Computed values

hybrid DFT (HSE06) run on monoclinic TbO(OH), CB electrons finished: largest ratio of power factor to scattering time at 300 K = 2.8 ×10¹⁰ W/(m K² s), largest ratio of power factor to scattering time at 600 K = 8.0 ×10¹⁰ W/(m K² s), largest ratio of power factor to scattering time at 900 K = 22 ×10¹⁰ W/(m K² s)
r2SCAN+SOC run on GeSiO4 in P3_121, No. 152, valence-band holes (remark: The holes are so heavy that they may hop rather than move in bands, which the calculation assumes) finished: largest ratio of power factor to scattering time at 600 K = 12 ×10¹⁰ W/(m K² s), largest ratio of power factor to scattering time at 900 K = 12 ×10¹⁰ W/(m K² s)
r2SCAN+SOC run on Sr3B2S6 in C2/c, No. 15, CB electrons finished: largest ratio of power factor to scattering time at 300 K = 12 ×10¹⁰ W/(m K² s), largest ratio of power factor to scattering time at 600 K = 19 ×10¹⁰ W/(m K² s), largest ratio of power factor to scattering time at 900 K = 23 ×10¹⁰ W/(m K² s)
r2SCAN+SOC run on Ca4BiSbS in I4mm, electrons (remark: The undoped crystal's own electrons and holes change the coefficient by 10 μV/K or more up to 10¹⁸ per cm³ at 900 K, and the second set's often at heavier doping and lower temperature too. Those values hang on the gap, and on giving electrons and holes the same relaxation time. r2SCAN usually makes a gap too narrow) finished: maximum PF/τ at 300 K with a Seebeck coefficient of at least 100 μV/K in magnitude = 6.9 ×10¹⁰ W/(m K² s)
HSE06+SOC run on ZnTiN2 in I-42d, No. 122, CB electrons finished: largest ratio of power factor to scattering time at 300 K = 3.4 ×10¹⁰ W/(m K² s), largest ratio of power factor to scattering time at 600 K = 9.3 ×10¹⁰ W/(m K² s), largest ratio of power factor to scattering time at 900 K = 16 ×10¹⁰ W/(m K² s)
HSE06+SOC run on Ag2ZnSiSe4 in I-4, holes finished: largest ratio of power factor to scattering time at 300 K = 25 ×10¹⁰ W/(m K² s), largest ratio of power factor to scattering time at 600 K = 48 ×10¹⁰ W/(m K² s), largest ratio of power factor to scattering time at 900 K = 57 ×10¹⁰ W/(m K² s)
HSE06+SOC run on MgZnSn2As4 in I-4, No. 82, valence-band holes finished: largest ratio of power factor to scattering time at 300 K = 7.7 ×10¹⁰ W/(m K² s), largest ratio of power factor to scattering time at 600 K = 28 ×10¹⁰ W/(m K² s), largest ratio of power factor to scattering time at 900 K = 54 ×10¹⁰ W/(m K² s)
r2SCAN+SOC run on TlSb4F13 in I-4, No. 82, valence-band holes (remark: The holes are so heavy that they may hop rather than move in bands, which the calculation assumes) finished: largest ratio of power factor to scattering time at 300 K = 7.6 ×10¹⁰ W/(m K² s), largest ratio of power factor to scattering time at 600 K = 9.6 ×10¹⁰ W/(m K² s), largest ratio of power factor to scattering time at 900 K = 10 ×10¹⁰ W/(m K² s)